B2 CoGa, under +4.5% shear between [001] and [110]; PBEsol; D(E) averaged from about 0.2 eV below to about 0.2 eV above E_F: 0.702 states/eV per atom; average Fermi velocity: 2.654 10⁵ m/s; ΔE vs. the undeformed cell: 9.170 meV per atom; τ: 5.669 GPa
gray tin (Sn), under +6.75% shear between [110] and [001]; MS1; D(E) averaged from about 0.2 eV below to about 0.2 eV above E_F: 0.083 states/eV per atom; ΔE vs. the undeformed cell: 13.19 meV per atom; τ: 1.816 GPa